Simulation summary

1. Na2MnCr2Se6 (sodium manganese chromium selenide) (C2/m): DFT (r2SCAN) effective density of valence states at 300 K 8.2e+19 per cm³, distance to the next valence band of its spin 0.00 eV, distance to the valence top of the other spin 0.14 eV
2. Pm-3m VRh3(110)/F-43m GaP(110): r2SCAN+rVV10 (remark: this method failed a lab check: work of separation) work of separation 3.66 J/m²
3. Ag3BiSb2S6 (P-1): DFT (r2SCAN) elastic constant (C45) -2.6 GPa, elastic constant (C46) -1.1 GPa, elastic constant (C56) -1.5 GPa
4. intermetallic Zr8RhPd3 (P4/mmm): DFT (r2SCAN) superconducting gap 0.14 meV, gap spread 80 %, London penetration depth 60 nm, coherence length 430 nm, Sommerfeld coefficient with phonon enhancement 29 mJ/(K² mol of formula units), states of both spins at Fermi level 0.68 per eV per atom
5. CaPtIrO6 (calcium platinum iridium oxide) (P-31c): DFT (r2SCAN) (remark: without LO-TO splitting) top optical phonon 687 cm⁻¹
6. Mn2Ir6B (manganese iridium boride) (Fm-3m): r2SCAN + SOC orbital moments (spins along c, Ir) -0.043 μB, orbital moments (spins along a, Ir) -0.038 μB
7. KGaPbS4 (potassium gallium lead sulfide) (I-4): DFT-PBEsol energy of formation -0.58 eV per atom
8. MnP-type palladium monogermanide: DFT-PBEsol density of states within about 0.4 eV of the Fermi level 0.279 states/eV per atom
9. CsAg2I3 (cesium silver iodide) (Pnma): r2SCAN+rVV10 energy above hull 0.0 meV/atom, cohesive energy 2.70 eV/atom, density 5.24 g/cm³, formation energy with spin-orbit coupling -0.779 eV/atom
10. InAl3AsSb3 (Amm2), neutral arsenic on the indium site, calculated in a cell of 32 atoms: r2SCAN+rVV10 calculated widest gap near the Fermi level 0.609 eV, calculated gap between filled and empty levels 0.609 eV
11. Ga2Al2N3As (P3m1), +1% biaxial strain parallel to (0001): DFT (r2SCAN) strain normal to the (0001) plane -0.737 %
12. K2PdC2 (potassium palladium carbide) (P-3m1), holes: HSE06 + SOC highest power factor over relaxation time (300 K) 57 ×10¹⁰ W/(m K² s), highest power factor over relaxation time (600 K) 110 ×10¹⁰ W/(m K² s), highest power factor over relaxation time (900 K) 140 ×10¹⁰ W/(m K² s)